r2SCAN+rVV10 gives ScGeTe3 (P21/m) an average Bader volume of Sc of 11.8 Å3, an average Bader volume of Ge of 19.6 Å3 and an average Bader volume of Te of 39.0 Å3.
r²SCAN gives the Li_Hf defect in a-HfO2 (mean over sites, Fermi level at the valence band's top, against bcc Li and hcp Hf) (remark: the same calculation in HSE06 failed its lab check; a learned potential made the glass) a ΔEf (charge state -1) of 9.87 eV, a ΔEf (charge state -2) of 11.00 eV and a ΔEf (charge state -3) of 11.99 eV.